First-principles data

Calculations on cerium fluorosulfide (P4/nmm) with DFT (r2SCAN) yield a magnetic moment of 1.00 μB per formula unit.
With DFT (r2SCAN), we obtain for TaV2P6 (C2/m) a magnetic moment of 0.00 μB per formula unit.
With TASK, we obtain for Rb2MnBr4 (I4/mmm) (remark: not the ground state) a magnetic moment of 5.00 μB per formula unit.
With r2SCAN+U, we obtain for lead manganite (R-3m) a magnetic moment of 3.0 μB per formula unit.
Calculations on Re4BC (P-6m2) with DFT (r2SCAN) yield a magnetic moment of 0.00 μB per formula unit.
With r2SCAN+rVV10, we obtain for Ca11Bi10 (I4/mmm) a magnetic moment of 0.00 μB per formula unit.
With DFT (r2SCAN), we obtain for BaSrIrH5 (P4/nmm) a magnetic moment of 0.00 μB per formula unit.
Calculations on CoMn (P3m1) with DFT (LDA) (remark: another spin order may be lower) yield a magnetic moment of 1.06 μB per formula unit.
With DFT (r2SCAN), we obtain for LuGaO3 (R-3c) a magnetic moment of 0.00 μB per formula unit.
With DFT (LDA), we obtain for Cr2CoGe (F-43m) (remark: doubtful) a magnetic moment of 1.02 μB per formula unit.
Calculations on ScZr3Co2 (Cmme) with DFT (r2SCAN) yield a magnetic moment of 0.00 μB per formula unit.
With DFT (r2SCAN), we obtain for cobalt diphosphide (P2_1/c) a magnetic moment of 0.00 μB per formula unit.
With r2SCAN+rVV10, we obtain for InGaSiSe2 (P3m1) a magnetic moment of 0.00 μB per formula unit.
With r2SCAN+rVV10, we obtain for Mg3Al2As4 (P-3m1) a magnetic moment of 0.00 μB per formula unit.
With DFT-PBE, we obtain for PrBeB (P6_3/mmc) (remark: 4f moments left out) a magnetic moment of 0.00 μB per formula unit.
Calculations on MgCd2WO6 (R3) with HSEsol yield a magnetic moment of 0.00 μB per formula unit.